Pt8Pd (I4/mmm) by DFT (PBEsol) -> bulk elastic modulus 280 GPa
LaScAl4 (F-43m, cubic), (1,1) superlattice by DFT (PBEsol) -> bulk elastic modulus 78 GPa
YCuS2 (Pnma, orthorhombic) by DFT (r2SCAN) -> bulk elastic modulus 77 GPa
Sc35Al12N25 (C2/m, monoclinic) by DFT (r2SCAN) -> bulk elastic modulus 142 GPa
LiMoAsS (P63mc, hexagonal) by r2SCAN+rVV10 -> bulk elastic modulus 85 GPa
LiFe3Pt2O9 (P63/mcm, hexagonal) by r2SCAN+U -> bulk elastic modulus 187 GPa
ordered Cs0.5K0.5TlPb (P4mm, tetragonal) by HISS -> bulk elastic modulus 14 GPa
Sr2ThLi2Te5 (C2/m, monoclinic) by DFT (PBEsol) -> bulk elastic modulus 35 GPa
MnIn2TiO6 (R3, rhombohedral) by r2SCAN+U -> bulk elastic modulus 167 GPa
KTaSi2O7 (P4bm) by DFT (r2SCAN) -> bulk elastic modulus 122 GPa
K7(P6O18)(NO3)·H2O (P1, triclinic) by DFT (r2SCAN) -> bulk elastic modulus 28 GPa
LuNi4Ga (F-43m) by hybrid DFT (HSE06) -> bulk elastic modulus 154 GPa
Rb2PdF3Cl (Amm2, orthorhombic) by DFT (PBEsol) -> bulk elastic modulus 18 GPa
LiFe2TcO6 (P1, triclinic) by r2SCAN+U -> bulk elastic modulus 147 GPa
YCu2Ga5 (Immm, orthorhombic) by DFT (r2SCAN) -> bulk elastic modulus 94 GPa
VIr3 (P63/mmc, hexagonal) by DFT (r2SCAN) -> bulk elastic modulus 350 GPa
Ca3In2Ga2 (C2/m, monoclinic) by DFT (r2SCAN) -> bulk elastic modulus 42 GPa
SrNi2Ge (P63/mmc, hexagonal) by DFT (r2SCAN) -> bulk elastic modulus 80 GPa
CaLa2Ni4Ga2 (C2/m, monoclinic) by DFT (r2SCAN) -> bulk elastic modulus 81 GPa
Sr3Mg7Ge4 (C2/m) by DFT (r2SCAN) -> bulk elastic modulus 45 GPa
Ta6FeGa2 (P-62m, hexagonal) by DFT (r2SCAN) -> bulk elastic modulus 204 GPa
Pd7Li3 (C2/m) by PET-OMat-S (machine-learned potential) -> bulk elastic modulus 109 GPa
α-Fe2O3 (R-3c) by DFT (r2SCAN) -> bulk elastic modulus 211 GPa [experimental value: bulk modulus = 206.6 GPa (adiabatic)]
Na2V3O7 (P-31c) by r2SCAN+U -> bulk elastic modulus 54 GPa